Calculated properties

With rev-vdW-DF2, we obtain for ZrCl₂Br₂ [P2/c, #13] a conventional cell volume of 301.0 Å³, a number of atoms in the cell of 10 and a volume per atom of 30.10 Å³.
Calculations on RhNa₂CsCl₆ [R-3, #148] with DFT (PBEsol) yield a volume of the conventional unit cell (hexagonal axes, Z = 3) of 905.2 Å³ and a volume per atom of 30.17 Å³.
Calculations on Li4CuGa3 [P-4m2] with r2SCAN meta-GGA yield a conventional cell volume (Z = 1) of 111.1 Å³.
With r2SCAN meta-GGA, we obtain for tungsten monocarbide (WC) [R3m, #160] a cell volume V (hexagonal axes, 24 atoms) of 249.8 Å³.
With r2SCAN+rVV10, we obtain for aluminium orthovanadate (AlVO₄) [P3₁21, #152] a cell volume of 262.6 Å³ and a number of formula units Z of 3.
With MS1, we obtain for La₂Br₄ICl [Amm2, #38] a unit cell volume of 576.0 Å³ and a number of formula units Z of 2.
Calculations on Zn₃Ca₂S₄Se [I-4m2, #119] with vdW-DF2 yield a volume of the unit cell of 524.1 Å³, a number of atoms in the cell of 20 and a volume per atom of 26.21 Å³.
Calculations on CuAu-ordered silver indium disulfide with DFT (PBEsol) yield a cell volume (Z = 1) of 95.19 Å³.
Calculations on Cu₂Y₃ [P4/mbm, #127] with r2SCAN meta-GGA yield a volume of the unit cell (10 atoms) of 235.3 Å³ and a volume per atom of 23.53 Å³.
Calculations on TaNbS8 [P422] with r2SCAN meta-GGA yield a unit cell volume (10 atoms) of 187.8 Å³.
Calculations on B2 AlPt [Pm-3m, #221] with LAK yield a unit cell volume (Z = 1) of 29.25 Å³.
With DFT (PBE), we obtain for ditin trioxide (Sn₂O₃) [P2₁/c, #14] a unit-cell volume (Z = 4) of 289.0 Å³ and a volume per atom of 14.45 Å³.
With r2SCAN+rVV10, we obtain for dibismuth triselenide (Bi₂Se₃) [Fd-3m, #227] a conventional cell volume (80 atoms) of 2967 Å³.
Calculations on Hg3WO5 [P3m1] with r2SCAN meta-GGA yield a unit cell volume of 151.9 Å³ and a number of atoms in the cell of 9.
With MACE-MPA-0 (machine-learned potential), we obtain for InBa₃O₅ [I4/mcm, #140] a unit cell volume of 692.4 Å³ and a number of formula units Z of 4.
With PET-OMAD-S+D3(BJ) (machine-learned potential), we obtain for divanadium pentoxide (V₂O₅) [P-1, #2] a volume of the conventional unit cell of 173.2 Å³, a number of atoms in the cell of 14 and a volume per atom of 12.37 Å³.
With r2SCAN+rVV10, we obtain for InGeTe [R-3m, #166] a unit-cell volume (hexagonal axes, 18 atoms) of 560.7 Å³.
Calculations on W2C [Pbcn] with PET-MAD-S 1.6 (machine-learned potential) yield a unit-cell volume of 149.5 Å³ and a number of atoms in the cell of 12.
With DFT (PBEsol), we obtain for ScInAl4N6 [Cm] a unit-cell volume (Z = 2) of 281.9 Å³.
Calculations on Cu₆CsP₂ [P4/mmm, #123] with r2SCAN meta-GGA yield a volume of the conventional unit cell of 161.0 Å³ and a number of formula units Z of 1.
Calculations on Cs2AgTiF6 [Fm-3m] with DFT (PBE) yield a volume of the conventional unit cell of 744.4 Å³ and a number of atoms in the cell of 40.
Calculations on W₂TlO₅N [Ima2, #46] with r2SCAN meta-GGA yield a unit-cell volume (36 atoms) of 559.1 Å³.
With HSE06 hybrid DFT, we obtain for RhMnBaP₂ [I-4m2, #119] a cell volume V of 188.5 Å³ and a number of formula units Z of 2.
With DFT (PBE), we obtain for Tm9Mn6CoIn14 [Fm-3m] a unit cell volume of 2774 Å³ and a number of formula units Z of 4.